Q: What does r2SCAN meta-GGA give for Er₂Zn₁₇ [No. 166]?
A: The number of electrons in occupied 5d states per Er atom is 3.1, the band center ε_5d − EF of occupied Er states is -2.23 eV, the number of electrons in occupied 3d states per Zn atom is 10 and the band center ε_3d − EF of occupied Zn states is -7.82 eV.

Q: What does r2SCAN+rVV10 give for Rb₈Ru₃O₈ [No. 12]?
A: The number of electrons in occupied 4p states per Rb atom is 6.0, the band center ε_4p − EF of occupied Rb states is -12.16 eV, the number of electrons in occupied 4d states per Ru atom is 6.4, the band center ε_4d − EF of occupied Ru states is -3.31 eV, the number of electrons in occupied 2p states per O atom is 4.9 and the band center ε_2p − EF of occupied O states is -4.63 eV.

Task: estimate the r2SCAN meta-GGA result for CeCm4O10 [I4/mmm].
Answer: number of electrons in occupied 5d states per Ce atom 1.3, band center ε_5d − EF of occupied Ce states -3.45 eV, number of electrons in occupied 4f states per Ce atom 0.9, band center ε_4f − EF of occupied Ce states -1.77 eV, per-atom curium 6d orbital population (occupied states) 1.3 and occupied Cm 6d band center relative to the Fermi level -3.50 eV

Q: What does r2SCAN meta-GGA give for MgAg₄Sn [No. 12]?
A: The number of electrons in occupied 4d states per Ag atom is 9.9, the band center ε_4d − EF of occupied Ag states is -5.21 eV, the number of electrons in occupied 5s states per Sn atom is 1.7, the band center ε_5s − EF of occupied Sn states is -7.52 eV, the number of electrons in occupied 5p states per Sn atom is 3.4 and the band center ε_5p − EF of occupied Sn states is -3.28 eV.

Q: What does r2SCAN meta-GGA give for K₆U₂Mo₄O₂₁ [No. 2]?
A: The number of electrons in occupied 4d states per Mo atom is 3.4, the barycentre of the filled part of the Mo 4d band referenced to the valence band edge Ev is -3.75 eV, the number of electrons in occupied 2p states per O atom is 4.7 and the barycentre of the filled part of the O 2p band referenced to the valence band edge Ev is -2.07 eV.

Q: What does r2SCAN meta-GGA give for SrRh₃Al₂ [No. 191]?
A: The number of electrons in occupied 4d states per Rh atom is 8.6, the band center ε_4d − EF of occupied Rh states is -2.17 eV, the number of electrons in occupied 3p states per Al atom is 2.0 and the band center ε_3p − EF of occupied Al states is -3.09 eV.

Q: What does r2SCAN+rVV10 give for C₁₄H₈BrFe₂NO₆S₂ [No. 2]?
A: The number of electrons in occupied 4p states per Br atom is 5.0 and the barycentre of the filled part of the Br 4p band referenced to the valence band edge Ev is -2.97 eV.

Task: estimate the r2SCAN meta-GGA result for Pd3Ag2As2 [C2/m].
Answer: number of electrons in occupied 4p states per As atom 3.5 and band center ε_4p − EF of occupied As states -4.13 eV

Q: What does r2SCAN+rVV10 give for In₂ZrBr₆ [No. 14]?
A: The number of electrons in occupied 5s states per In atom is 2.0, the barycentre of the filled part of the In 5s band referenced to the valence band edge Ev is -2.21 eV, the number of electrons in occupied 5p states per In atom is 0.8, the number of electrons in occupied 4d states per Zr atom is 2.5, the number of electrons in occupied 4p states per Br atom is 5.3 and the barycentre of the filled part of the Br 4p band referenced to the valence band edge Ev is -2.44 eV.

Task: estimate the r2SCAN meta-GGA result for Mg₃Sn₅ [No. 123].
Answer: number of electrons in occupied 5s states per Sn atom 1.8, band center ε_5s − EF of occupied Sn states -6.82 eV, number of electrons in occupied 5p states per Sn atom 2.9 and band center ε_5p − EF of occupied Sn states -3.03 eV

Task: estimate the r2SCAN+U+rVV10 result for RbCuCoBr5 [C2/c].
Answer: number of electrons in occupied 4p states per Br atom 5.5 and barycentre of the filled part of the Br 4p band referenced to the valence band edge Ev -1.81 eV

Q: What does r2SCAN+U give for Ca₅Y₃Mn₃Ti₅O₂₄ [No. 1]?
A: The number of electrons in occupied 4d states per Y atom is 1.2, the barycentre of the filled part of the Y 4d band referenced to the valence band edge Ev is -4.37 eV, the number of electrons in occupied 3d states per Mn atom is 4.9, the barycentre of the filled part of the Mn 3d band referenced to the valence band edge Ev is -4.20 eV, the number of electrons in occupied 3d states per Ti atom is 1.9 and the barycentre of the filled part of the Ti 3d band referenced to the valence band edge Ev is -4.89 eV.

Task: estimate the r2SCAN meta-GGA result for SrPd₂GeSb [No. 129].
Answer: number of electrons in occupied 4d states per Pd atom 9.4, band center ε_4d − EF of occupied Pd states -3.39 eV, number of electrons in occupied 4s states per Ge atom 1.6, band center ε_4s − EF of occupied Ge states -8.53 eV, number of electrons in occupied 4p states per Ge atom 3.0 and band center ε_4p − EF of occupied Ge states -2.89 eV

Q: What does r2SCAN meta-GGA give for LaNiB₄ [No. 139]?
A: The number of electrons in occupied 2p states per B atom is 2.5 and the band center ε_2p − EF of occupied B states is -4.54 eV.

Q: What does r2SCAN+U give for Tl4WF7 [C2/m]?
A: The number of electrons in occupied 2p states per F atom is 5.6 and the barycentre of the filled part of the F 2p band referenced to the valence band edge Ev is -4.83 eV.

Q: What does r2SCAN meta-GGA give for Sc₂BiP [No. 166]?
A: The number of electrons in occupied 3p states per P atom is 4.1 and the band center ε_3p − EF of occupied P states is -3.20 eV.

Task: estimate the r2SCAN meta-GGA result for GdPtSi [No. 109].
Answer: number of electrons in occupied 5d states per Gd atom 2.0, band center ε_5d − EF of occupied Gd states -2.77 eV, number of electrons in occupied 4f states per Gd atom 7.1, band center ε_4f − EF of occupied Gd states -5.36 eV, number of electrons in occupied 5d states per Pt atom 9.0 and band center ε_5d − EF of occupied Pt states -3.99 eV

Q: What does r2SCAN meta-GGA give for ordered SrIr₂Sn₀.₅Ge₁.₅ [No. 115]?
A: The number of electrons in occupied 4s states per Ge atom is 1.5, the band center ε_4s − EF of occupied Ge states is -9.39 eV, the number of electrons in occupied 4p states per Ge atom is 2.9 and the band center ε_4p − EF of occupied Ge states is -3.98 eV.

Q: What does r2SCAN meta-GGA give for Pd₃Cu₂Ga [No. 65]?
A: The number of electrons in occupied 4p states per Ga atom is 2.2 and the band center ε_4p − EF of occupied Ga states is -4.27 eV.

Task: estimate the r2SCAN+U result for LaNiO₃ [No. 140].
Answer: number of electrons in occupied 5d states per La atom 1.1, band center ε_5d − EF of occupied La states -3.23 eV, number of electrons in occupied 4f states per La atom 0.2, band center ε_4f − EF of occupied La states -2.32 eV, number of electrons in occupied 3d states per Ni atom 8.0 and band center ε_3d − EF of occupied Ni states -3.83 eV

Task: estimate the r2SCAN meta-GGA result for Pb₃Zn₃WO₆(PO₄)₂ [No. 150].
Answer: number of electrons in occupied 6s states per Pb atom 1.9, barycentre of the filled part of the Pb 6s band referenced to the valence band edge Ev -4.93 eV, number of electrons in occupied 6p states per Pb atom 0.8, barycentre of the filled part of the Pb 6p band referenced to the valence band edge Ev -2.91 eV, number of electrons in occupied 3d states per Zn atom 9.9 and barycentre of the filled part of the Zn 3d band referenced to the valence band edge Ev -4.00 eV

Task: estimate the r2SCAN meta-GGA result for MnRu₂As [No. 225].
Answer: number of electrons in occupied 3d states per Mn atom 5.6, band center ε_3d − EF of occupied Mn states -3.19 eV, number of electrons in occupied 4d states per Ru atom 7.5, band center ε_4d − EF of occupied Ru states -3.03 eV, number of electrons in occupied 4s states per As atom 1.5 and band center ε_4s − EF of occupied As states -13.04 eV

Q: What does r2SCAN meta-GGA give for α-USi₂?
A: The number of electrons in occupied 6d states per U atom is 2.9, the band center ε_6d − EF of occupied U states is -3.37 eV, the number of electrons in occupied 5f states per U atom is 3.0, the band center ε_5f − EF of occupied U states is -0.69 eV, the number of electrons in occupied 3p states per Si atom is 2.6 and the band center ε_3p − EF of occupied Si states is -4.09 eV.

Q: What does r2SCAN+U give for MgGaVO₄ [No. 91]?
A: The number of electrons in occupied 4s states per Ga atom is 0.5, the barycentre of the filled part of the Ga 4s band referenced to the valence band edge Ev is -7.37 eV, the number of electrons in occupied 4p states per Ga atom is 0.8, the barycentre of the filled part of the Ga 4p band referenced to the valence band edge Ev is -5.39 eV, the number of electrons in occupied 3d states per V atom is 3.1 and the barycentre of the filled part of the V 3d band referenced to the valence band edge Ev is -2.27 eV.